RbSrNbO4 (P21/m, no. 11) | r2SCAN meta-GGA | formation energy relative to the convex hull 88 meV/atom | E_coh 5.70 eV per atom | crystallographic density Dx 3.70 g/cm^3
Na2InAcF8 (P2/m, no. 10) | r2SCAN meta-GGA | formation energy relative to the convex hull 71 meV/atom | E_coh 4.67 eV per atom | crystallographic density Dx 5.21 g/cm^3 | E_form (SOC) -3.405 eV per atom
1T-ZrS2 (P-3m1) | r2SCAN+rVV10 | formation energy relative to the convex hull 0.0 meV/atom | E_coh 5.84 eV per atom | crystallographic density Dx 3.76 g/cm^3 [lab value: cohesive energy 5.98 eV per atom (heats of formation), density 3.87 g/cm³ (hexagonal)]
AcFe2I8 (Cm, no. 8) | r2SCAN+U+rVV10 | formation energy relative to the convex hull 129 meV/atom | crystallographic density Dx 4.75 g/cm^3 | E_form (SOC) -0.764 eV per atom
I-Cu2WS4 (I-42m) | r2SCAN+rVV10 | formation energy relative to the convex hull 39 meV/atom | E_coh 4.66 eV per atom | crystallographic density Dx 4.96 g/cm^3 | E_form (SOC) -0.510 eV per atom
Li2Y2USe6 (C2/m) | r2SCAN+rVV10 | formation energy relative to the convex hull 27 meV/atom | E_coh 4.92 eV per atom | crystallographic density Dx 5.42 g/cm^3 | E_form (SOC) -1.815 eV per atom
BiGa2CrO6 (C2/c) | r2SCAN+U | formation energy relative to the convex hull 99 meV/atom | crystallographic density Dx 6.62 g/cm^3 | E_form (SOC) -1.903 eV per atom
Na2LiSc3Se6 (C2/m, no. 12) | r2SCAN meta-GGA | formation energy relative to the convex hull 8 meV/atom | E_coh 4.41 eV per atom | crystallographic density Dx 4.11 g/cm^3